Task: estimate the r²SCAN result for KH3S2O8(010) in No. 14 (top layer O, then half a layer of S2O4, H, H, O and HO).
Answer: surface formation energy 0.23 J/m²

Task: estimate the r²SCAN+rVV10 shifted to the HSE06 gap result for BiNa2KBr6 in No. 146.
Answer: direct-transition absorption onset at α = 1 × 10⁴ cm⁻¹ 4.58 eV, calculated onset–gap separation (E_onset − E_gap) 0.09 eV, direct-transition absorption onset at α = 10 × 10⁴ cm⁻¹ 4.60 eV, α_direct at λ = 589 nm 0.00 per μm and ideal solar cell efficiency for a 0.5 μm thick absorber with direct absorption only 0.0 %

Task: estimate the r²SCAN with HSE06 band edges result for F on N's site in Sr2BN2F in Pnma (site 4c at 0.32 0.25 0.73) (remark: further charges may be stable).
Answer: transition level (+2/0) above Ev 0.83 eV and transition level (+2/0) below Ec 2.91 eV

Task: estimate the r²SCAN result for Au4CuGe in No. 12.
Answer: volume 17.5 Å³/atom

Q: What does HSEsol give for zinc-blende indium monoarsenide in No. 216?
A: The high-frequency dielectric constant ε∞ is 12.06, the frequency of the softest optical mode at the Brillouin-zone center is 220 1/cm and the highest optical phonon frequency for q → 0 including the nonanalytic term is 242 1/cm.
Measurements on InAs (F-43m) find an electronic permittivity of 11.8 (cubic).

Task: estimate the r²SCAN result for Fe2Mn3(01-12) in No. 166.
Answer: surface formation energy 1.79 J/m²

Q: What does r²SCAN+SOC give for p-type transport in indium orthoniobate (InNbO4) in No. 13?
A: The Seebeck coefficient S at T = 600 K and doping concentration 1e+18 cm⁻³ is 818 μV/K, the Seebeck coefficient S at T = 600 K and doping concentration 1e+19 cm⁻³ is 619 μV/K, the Seebeck coefficient S at T = 600 K and doping concentration 1e+20 cm⁻³ is 422 μV/K and the Seebeck coefficient S at T = 600 K and doping concentration 1e+21 cm⁻³ is 232 μV/K.

Q: What does r²SCAN+rVV10 with HSE06 band edges give for the 2D heterostructure bismuth selenide/molybdenum disulfide?
A: The conduction band discontinuity ΔEc (positive if higher in Bi2Se3) is -1.23 eV.

Q: What does r²SCAN give for TaNi3Se4 in P-43m?
A: The ηQ(Se) is 0.00.

Q: What does r²SCAN give for Nb3RhS6 in No. 2?
A: The reflectance at 450 nm is 39 %, the reflectance at 550 nm is 38 %, the reflectance at 633 nm is 42 % and the reflectance at 650 nm is 43 %.

Task: estimate the r²SCAN with HSE06's shift result for non-crystalline Sb47Se53 (at.%) (remark: a learned potential made the glass).
Answer: refractive index n at λ = 1550 nm 3.583

Q: What does DFT-LDA give for SnHfZn2O6 in No. 14 (remark: doubtful: it includes the strain energy of another functional's geometry)?
A: The ΔH_mix relative to ZnHfO3 (Pnma) and ZnSnO3 (Pnma) is 0.092 meV per atom.

Q: What does r²SCAN+SOC give for p-type transport in aluminium oxide (Al2O3) in No. 60?
A: The Seebeck coefficient S at T = 900 K and doping concentration 1e+18 cm⁻³ is 884 μV/K, the Seebeck coefficient S at T = 900 K and doping concentration 1e+19 cm⁻³ is 686 μV/K, the Seebeck coefficient S at T = 900 K and doping concentration 1e+20 cm⁻³ is 489 μV/K and the Seebeck coefficient S at T = 900 K and doping concentration 1e+21 cm⁻³ is 296 μV/K.

Q: What does r²SCAN+rVV10 with HSE06 band edges give for the tetragonal copper gallium telluride (110)/orthorhombic barium zinc fluoride (010) interface?
A: The valence band discontinuity ΔEv (positive if higher in CuGaTe2) is 5.06 eV and the conduction band discontinuity ΔEc (positive if higher in CuGaTe2) is -0.91 eV.

Q: What does AFQMC on cohesion (against r²SCAN) give for BeLiAs in No. 129?
A: The ΔE_coh (AFQMC − DFT) is -0.04 eV atom⁻¹.

Q: What does MACE-MPA-0 (machine-learned potential) give for TiW3 in No. 223?
A: The volume is 16.3 Å³/atom.

Task: estimate the r²SCAN+SOC result for ZnCa2AsN in No. 11.
Answer: spin-orbit-induced spin splitting in the valence band 0.00 meV, spin-splitting coefficient αVB 0.00 eV Å, magnitude of the conduction-band spin splitting 0.00 meV and SOC-induced spin-splitting parameter α (conduction band) 0.00 eV Å

Q: What does r²SCAN+rVV10 give for AlGd2SiI2 in No. 156?
A: The total DOS at the Fermi energy calculated with SOC is 0.24 per eV per atom.

Q: What does r²SCAN give for Ag2CuTi in No. 129?
A: The density ρ is 8.61 g/cm3, the energy above the convex hull of competing phases is 24 meV per atom, the atomisation energy per atom is 3.63 eV atom⁻¹ and the DOS at the Fermi level is 0.39 per eV per atom.

Q: What does r²SCAN+SOC give for p-type transport in yttrium oxyorthogermanate (Y2GeO5) in No. 14?
A: The (PF/τ)_max (300 K) is 13 ×10¹⁰ W/(m K² s), the (PF/τ)_max (600 K) is 18 ×10¹⁰ W/(m K² s) and the (PF/τ)_max (900 K) is 19 ×10¹⁰ W/(m K² s).

Q: What does r²SCAN+U+rVV10 give for TlVHCl6 in P1?
A: The electron effective mass at 16° from [110] is 5.8 m₀, the electron effective mass at 14° from [01−1] is 14 m₀ and the electron effective mass at 5° from [1−1−1] is 18 m₀.

Task: estimate the PET-OMat-S (machine-learned potential) result for Hf6SnGeN2 in C2/m (2 + 2 superlattice).
Answer: volume 17.0 Å³/atom

Task: estimate the HSE result for Li3CuO3 in P42/mnm.
Answer: calculated min. direct gap 3.08 eV and calculated Eg (with SOC) 2.93 eV
In experiments on Li3CuO3 (phase not stated), the band gap is 0.88 eV (298 K, n-type).

Q: What does r²SCAN give for CoFe3 in No. 65?
A: The interband part of Im ε(ω) at a photon energy of 3 eV is 15 and the interband part of Im ε(ω) at a photon energy of 5 eV is 5.8.

Q: What does vdW-DF2 give for Mo2SeTe3 in Pm?
A: The DOS within ~0.2 eV of EF is 0.289 states/eV per atom.

Task: estimate the r²SCAN+D3(BJ) result for a neutral tin vacancy (V_Sn) (site 2 of 3) in Sn3Ti2SSe9 in No. 1 (30-atom cell, from the pure elements) (remark: doubtful: it includes the strain energy of another functional's geometry).
Answer: defect formation energy 3.31 eV

Q: What does r²SCAN give for Au2PtPd5 in No. 55?
A: The lightness in the CIE L*a*b* color space is 85, the colour parameter a* is 2, the colour coordinate b* is 3 and the C*ab is 3.

Q: What does HSE give for ZnIn5 in No. 51?
A: The calculated energy gap is 0.00 eV.

Q: What does r²SCAN give for Co2YLa2B2N3 in No. 139?
A: The ρ × λ (worst axis) is 52.9 ×10⁻¹⁶ Ω m².

Task: estimate the r²SCAN+U result for CoCa2SrF8 in No. 10.
Answer: minimum cobalt–fluorine bond distance d_min 2.17 Å, minimum calcium–fluorine bond distance d_min 2.30 Å and minimum strontium–fluorine bond distance d_min 2.40 Å

Task: estimate the r²SCAN+U shifted to the HSE06 gap result for K2Fe(HPO4)(H2PO4)F2 in P21.
Answer: RI (long-wavelength limit) 1.57, high-frequency dielectric constant ε∞ 2.48, n at 589 nm 1.59, static electronic birefringence 0.048, double refraction for 589 nm light 0.052 and Abbe coefficient 43

Q: What does r²SCAN+rVV10 give for CuAlGeTe4 in I-4 (at 600 K)?
A: The lattice contribution to the thermal conductivity parallel to a is 2.6 W/m-K, the lattice thermal conductivity along the b axis is 2.6 W/m-K and the phonon thermal conductivity parallel to c is 2.4 W/m-K.